Within HSE06, NiCoGe2Si2 in R-3m is found to have a unit-cell volume (hexagonal axes) of 245.2 Å³ and a number of formula units Z of 3.

SnTiS4 in I-4 was studied in LDA, where its unit-cell volume equals 281.2 Å³ and its number of formula units Z equals 2.

α-bismuth monobromide was studied in r2SCAN+D4, where its unit-cell volume equals 1137 Å³ and its number of atoms in the cell equals 32.

Within PBEsol, Cr3Pd in Pm-3n is found to have a unit-cell volume of 97.49 Å³ and a number of atoms in the cell of 8.

Within PET-OMat-S (machine-learned potential), In3MgCo4 in P4/mmm is found to have a unit-cell volume of 119.2 Å³ and a number of atoms in the cell of 8.

Within SevenNet-l3i5 (machine-learned potential), Co4MnGe6 in I-42m is found to have a unit-cell volume of 323.9 Å³, a number of atoms in the cell of 22 and a volume per atom of 14.72 Å³.

Bi2Zn2Sb4Te4Se2S5 in P-3m1 was studied in r2SCAN+rVV10, where its unit-cell volume equals 518.9 Å³ and its number of atoms in the cell equals 19.

GeIn3SbS7 in P3m1 was studied in LDA, where its unit-cell volume (Z = 1) equals 253.5 Å³ and its volume per atom equals 21.13 Å³.

Within LDA, CH4 in I-43m (remark: doubtful: the pseudopotential, basis or grid may have caused an error) is found to have a unit-cell volume (Z = 2) of 74.84 Å³.

K3NbO4 in I4/mmm was studied in HSE06, where its unit-cell volume (16 atoms) equals 259.4 Å³ and its volume per atom equals 16.21 Å³.

Within r2SCAN, Ag2CuSbSe4 in I-4 is found to have a unit-cell volume (16 atoms) of 413.0 Å³.

Within PBEsol, tetragonal rutile tin dioxide is found to have a unit-cell volume of 73.28 Å³, a number of atoms in the cell of 6 and a volume per atom of 12.21 Å³.

Within optB88-vdW, Y3RuPb3Ge2 in P-62m is found to have a unit-cell volume of 222.4 Å³ and a number of formula units Z of 1.

Nb3GaN in Cmcm was studied in MACE-MPA-0 (machine-learned potential), where its unit-cell volume equals 288.6 Å³ and its number of formula units Z equals 4.

Within PET-OMAD-S (machine-learned potential), Cd2Cu2Ba2Te5 in P1 is found to have a unit-cell volume of 670.8 Å³, a number of atoms in the cell of 22 and a volume per atom of 30.49 Å³.

Ni3Ti-type Pd3Hf was studied in MS2, where its unit-cell volume (Z = 4) equals 247.5 Å³.

InTaO3 in Fd-3m was studied in r2SCAN, where its unit-cell volume equals 1185 Å³ and its number of atoms in the cell equals 80.

ScYTe3Se in P-1 was studied in r2SCAN, where its unit-cell volume equals 354.4 Å³ and its number of atoms in the cell equals 12.

Within r2SCAN-L, Au4W in R-3m is found to have a unit-cell volume (hexagonal axes) of 262.7 Å³ and a number of atoms in the cell of 15.

CdZnSi2O6 in Cm was studied in PET-OMat-S (machine-learned potential), where its unit-cell volume equals 199.0 Å³, its number of atoms in the cell equals 20 and its volume per atom equals 9.948 Å³.

Within PBE+U, NaLiCr3O7 in Pm is found to have a unit-cell volume (24 atoms) of 283.9 Å³.

Within r2SCAN+D3(BJ), vanadium ditelluride in P-3m1 is found to have a unit-cell volume (3 atoms) of 76.85 Å³.

Within r2SCAN+rVV10, Cs2Ag2SnTe4 in C222 is found to have a unit-cell volume (Z = 2) of 672.5 Å³.

CaTi2O5 in Cmcm was studied in rigid-ion Morse (force field) (remark: doubtful: it relaxed to a cell whose proportions differ from the given one's by over 8%), where its unit-cell volume equals 475.6 Å³ and its number of atoms in the cell equals 32.